DFT results

rhombohedral lanthanum oxyfluoride; r2SCAN; mass density: 6.04 g/cc; atomization energy per atom: 6.71 eV/atom; vs experiment: LaOF (phase not stated): density 6.02 g/cm³